DFT-PBEsol run on SiC (space group P3m1), (0001) biaxial strain, ε = -1.5% finished: elastic constant C33 = 526.0 GPa, elastic constant C44 = 128.0 GPa, energy relative to the unstrained cell = 8.927 meV/atom, mean in-plane stress, positive in tension = -8.856 GPa, Poisson's ratio (Hill average) = 0.200, longitudinal speed of sound in a polycrystal = 11.96 km/s [lab value: unstrained SiC (4H, P63mc): Poisson's ratio = 0.14; unstrained SiC (phase not stated): longitudinal speed of sound = 12.5 km/s (macroscopically isotropic)]
DFT-PBE run on NiAgIn3 (space group P3m1) finished: elastic constant C33 = 141.9 GPa, elastic constant C44 = 30.37 GPa, Poisson's ratio (Hill average) = 0.321, longitudinal speed of sound in a polycrystal = 3.524 km/s, transverse speed of sound in a polycrystal = 1.808 km/s, elastic Debye temperature = 219.5 K
DFT-PBEsol run on Zr2HfC2N (space group P3m1) finished: elastic constant C33 = 478.4 GPa, elastic constant C44 = 196.6 GPa, Drude plasma energy (mean over directions) = 5.215 eV, Drude plasma energy (in the basal plane) = 5.648 eV, Drude plasma energy (along c) = 4.217 eV, resistivity times mean free path, ρλ (mean over directions) = 15.58 10⁻¹⁶ Ω m²
DFT-PBEsol run on CdZnSSe (space group P3m1) finished: elastic constant C33 = 117.7 GPa, elastic constant C44 = 18.07 GPa, Poisson's ratio (Hill average) = 0.344, longitudinal speed of sound in a polycrystal = 4.159 km/s, transverse speed of sound in a polycrystal = 2.030 km/s, elastic Debye temperature = 237.1 K
DFT-r2SCAN run on CoCuAl3 (space group P3m1) finished: elastic constant C33 = 302.2 GPa, elastic constant C44 = 90.68 GPa, Drude plasma energy (mean over directions) = 4.749 eV, Drude plasma energy (in the basal plane) = 5.143 eV, Drude plasma energy (along c) = 3.841 eV, resistivity times mean free path, ρλ (mean over directions) = 15.51 10⁻¹⁶ Ω m²
DFT-PBEsol run on hcp Mg (space group P63/mmc), at 0.5 GPa finished: elastic constant C33 = 73.13 GPa, elastic constant C44 = 19.50 GPa, Poisson's ratio (Hill average) = 0.276, longitudinal speed of sound in a polycrystal = 6.120 km/s, transverse speed of sound in a polycrystal = 3.402 km/s, elastic Debye temperature = 401.3 K [lab value: Mg (P63/mmc) at ambient pressure: C44 = 16.6 GPa (single crystal, 298 K, adiabatic), Poisson's ratio = 0.29 (isotropic), longitudinal speed of sound = 5770 m/s, or 5.77 km/s (mean value), transverse speed of sound = 3050 m/s (mean value); Mg (hcp, P63/mmc) at ambient pressure: C33 = 61.35 GPa (single crystal, 298 K, adiabatic); Mg (hexagonal, P63/mmc) at ambient pressure: Debye temperature = 318 K]
DFT-PBEsol run on HfZr2CN2 (space group P-3m1) finished: elastic constant C33 = 445.7 GPa, elastic constant C44 = 196.7 GPa, Drude plasma energy (mean over directions) = 6.807 eV, Drude plasma energy (in the basal plane) = 7.066 eV, Drude plasma energy (along c) = 6.255 eV, resistivity times mean free path, ρλ (mean over directions) = 9.347 10⁻¹⁶ Ω m²
DFT-PBEsol run on O3-RhNaO2 finished: elastic constant C33 = 162.7 GPa, elastic constant C44 = 56.76 GPa, Poisson's ratio (Hill average) = 0.272, longitudinal speed of sound in a polycrystal = 6.044 km/s, transverse speed of sound in a polycrystal = 3.384 km/s, elastic Debye temperature = 507.7 K
DFT-PBEsol run on BiNaS2 (space group R-3m) finished: elastic constant C33 = 59.61 GPa, elastic constant C44 = 25.27 GPa, Poisson's ratio (Hill average) = 0.250, longitudinal speed of sound in a polycrystal = 3.877 km/s, transverse speed of sound in a polycrystal = 2.238 km/s, elastic Debye temperature = 258.4 K
DFT-PBEsol run on β-cristobalite SiO2 (space group I-42d), +1.5% biaxial strain in the (001) plane finished: elastic constant C33 = 77.87 GPa, elastic constant C44 = 19.34 GPa, energy relative to the unstrained cell = 0.693 meV/atom, mean in-plane stress, positive in tension = 0.607 GPa, Poisson's ratio (Hill average) = 0.047, longitudinal speed of sound in a polycrystal = 5.287 km/s [lab value: unstrained SiO2 (amorphous): Poisson's ratio = 0.17; unstrained SiO2 (amorphous, fused quartz): longitudinal speed of sound = 5.96 km/s (isotropic glass)]
DFT-PBEsol run on Ag2SrGe2 (space group I4/mmm) finished: elastic constant C33 = 124.9 GPa, elastic constant C44 = 42.08 GPa, Poisson's ratio (Hill average) = 0.284, longitudinal speed of sound in a polycrystal = 4.128 km/s, transverse speed of sound in a polycrystal = 2.266 km/s, elastic Debye temperature = 273.2 K
DFT-r2SCAN run on TiTaMoAl (space group P4mm) finished: elastic constant C33 = 244.4 GPa, elastic constant C44 = 85.23 GPa, Drude plasma energy (mean over directions) = 3.075 eV, Drude plasma energy (in the basal plane) = 3.016 eV, Drude plasma energy (along c) = 3.188 eV, resistivity times mean free path, ρλ (mean over directions) = 20.64 10⁻¹⁶ Ω m²
DFT-PBEsol run on TaSiC2 (space group P3m1) finished: elastic constant C33 = 412.3 GPa, elastic constant C44 = 53.71 GPa, Poisson's ratio (Hill average) = 0.314, longitudinal speed of sound in a polycrystal = 6.499 km/s, transverse speed of sound in a polycrystal = 3.381 km/s, elastic Debye temperature = 490.1 K
DFT-PBEsol run on tetragonal SiS2 (space group I-42d) finished: elastic constant C33 = 47.66 GPa, elastic constant C44 = 32.20 GPa, Poisson's ratio (Hill average) = 0.211, longitudinal speed of sound in a polycrystal = 4.727 km/s, transverse speed of sound in a polycrystal = 2.860 km/s, elastic Debye temperature = 337.5 K
DFT-PBEsol run on Al2Ta3TiC2 (space group P3m1) finished: elastic constant C33 = 325.7 GPa, elastic constant C44 = 150.7 GPa, Poisson's ratio (Hill average) = 0.224, longitudinal speed of sound in a polycrystal = 6.052 km/s, transverse speed of sound in a polycrystal = 3.610 km/s, elastic Debye temperature = 494.0 K
DFT-PBEsol run on Zn2STe (space group P3m1) finished: elastic constant C33 = 121.8 GPa, elastic constant C44 = 21.74 GPa, Poisson's ratio (Hill average) = 0.305, longitudinal speed of sound in a polycrystal = 4.320 km/s, transverse speed of sound in a polycrystal = 2.288 km/s, elastic Debye temperature = 266.0 K
DFT-PBEsol run on ZnKSb (space group P63/mmc) finished: elastic constant C33 = 29.90 GPa, elastic constant C44 = 12.09 GPa, Poisson's ratio (Hill average) = 0.216, longitudinal speed of sound in a polycrystal = 3.638 km/s, transverse speed of sound in a polycrystal = 2.190 km/s, elastic Debye temperature = 230.7 K
DFT-PBEsol run on α-GaLiO2 finished: elastic constant C33 = 210.8 GPa, elastic constant C44 = 52.37 GPa, Poisson's ratio (Hill average) = 0.246, longitudinal speed of sound in a polycrystal = 6.888 km/s, transverse speed of sound in a polycrystal = 3.998 km/s, elastic Debye temperature = 638.3 K [lab value: GaLiO2 (orthorhombic, class 2mm, Pna21): transverse speed of sound = 3500 m/s (piezoelectrically stiffened shear mode v4D)]
DFT-PBEsol run on GeSi3 (space group P3m1) finished: elastic constant C33 = 201.2 GPa, elastic constant C44 = 46.16 GPa, Poisson's ratio (Hill average) = 0.224, Vickers hardness (empirical estimate) = 8.914 GPa, longitudinal speed of sound in a polycrystal = 7.246 km/s, transverse speed of sound in a polycrystal = 4.320 km/s
DFT-PBEsol run on CaCN2 (space group R-3m) finished: elastic constant C33 = 212.6 GPa, elastic constant C44 = 6.67 GPa, Poisson's ratio (Hill average) = 0.380
DFT-PBEsol run on Cu2KSe2 (space group I4/mmm) finished: elastic constant C33 = 42.43 GPa, elastic constant C44 = 16.69 GPa, Poisson's ratio (Hill average) = 0.318, longitudinal speed of sound in a polycrystal = 3.385 km/s, transverse speed of sound in a polycrystal = 1.748 km/s, elastic Debye temperature = 212.0 K
DFT-PBEsol run on CdPdF6 (space group R-3) finished: elastic constant C33 = 63.62 GPa, elastic constant C44 = 30.84 GPa, Poisson's ratio (Hill average) = 0.265, longitudinal speed of sound in a polycrystal = 3.197 km/s, transverse speed of sound in a polycrystal = 1.808 km/s, elastic Debye temperature = 251.0 K
DFT-PBEsol run on AlGaN2 (space group R3m) finished: elastic constant C33 = 412.5 GPa, elastic constant C44 = 95.03 GPa, Poisson's ratio (Hill average) = 0.261, Vickers hardness (empirical estimate) = 16.79 GPa, longitudinal speed of sound in a polycrystal = 8.523 km/s, transverse speed of sound in a polycrystal = 4.849 km/s
DFT-PBEsol run on InScN2 (space group P3m1), (0001) biaxial strain, ε = -3% finished: elastic constant C33 = 225.9 GPa, elastic constant C44 = 34.67 GPa, energy relative to the unstrained cell = 19.23 meV/atom, mean in-plane stress, positive in tension = -7.200 GPa, Poisson's ratio (Hill average) = 0.372, longitudinal speed of sound in a polycrystal = 6.394 km/s
DFT-PBEsol run on AlScN2 (space group P3m1) finished: elastic constant C33 = 171.8 GPa, elastic constant C44 = 73.82 GPa, Poisson's ratio (Hill average) = 0.331, longitudinal speed of sound in a polycrystal = 8.490 km/s, transverse speed of sound in a polycrystal = 4.270 km/s, elastic Debye temperature = 618.7 K
DFT-PBEsol run on AlB2-type HfB2 finished: elastic constant C33 = 470.8 GPa, elastic constant C44 = 275.9 GPa, highest zone-centre vibration of the computed cell = 819.4 cm⁻¹, Poisson's ratio (Hill average) = 0.138, longitudinal speed of sound in a polycrystal = 7.284 km/s, transverse speed of sound in a polycrystal = 4.719 km/s [lab value: Poisson's ratio = 0.12 (298 K)]
DFT-PBEsol run on tetragonal MgH2, at p = 2.5 GPa finished: elastic constant C33 = 144.8 GPa, elastic constant C44 = 39.19 GPa, Poisson's ratio (Hill average) = 0.299
DFT-PBEsol run on MgLi (space group P-6m2) finished: elastic constant C33 = 55.54 GPa, elastic constant C44 = 9.69 GPa, Poisson's ratio (Hill average) = 0.339, longitudinal speed of sound in a polycrystal = 5.530 km/s, transverse speed of sound in a polycrystal = 2.727 km/s, elastic Debye temperature = 330.6 K
DFT-PBEsol run on AlInP2 (space group P3m1) finished: elastic constant C33 = 153.1 GPa, elastic constant C44 = 30.18 GPa, Poisson's ratio (Hill average) = 0.290, Vickers hardness (empirical estimate) = 5.581 GPa, longitudinal speed of sound in a polycrystal = 5.802 km/s, transverse speed of sound in a polycrystal = 3.157 km/s
DFT-PBEsol run on wurtzite ZnO (space group P63mc), at 8 GPa finished: elastic constant C33 = 241.0 GPa, elastic constant C44 = 29.19 GPa, Poisson's ratio (Hill average) = 0.416, longitudinal speed of sound in a polycrystal = 6.114 km/s, transverse speed of sound in a polycrystal = 2.317 km/s, elastic Debye temperature = 349.4 K [lab value: ZnO (P63mc) at ambient pressure: Poisson's ratio = 0.35, Debye temperature = 419 K (298 K, from elastic constants, sound velocities); ZnO (zincite, P63mc) at ambient pressure: C33 = 218 GPa (single crystal, 298 K), C44 = 44.1 GPa (single crystal, 298 K), longitudinal speed of sound = 6.4 km/s, transverse speed of sound = 2.95 km/s]
DFT-PBEsol run on Ba2AsCl (space group R-3m) finished: elastic constant C33 = 32.82 GPa, elastic constant C44 = 18.80 GPa, Poisson's ratio (Hill average) = 0.260, longitudinal speed of sound in a polycrystal = 3.312 km/s, transverse speed of sound in a polycrystal = 1.888 km/s, elastic Debye temperature = 190.8 K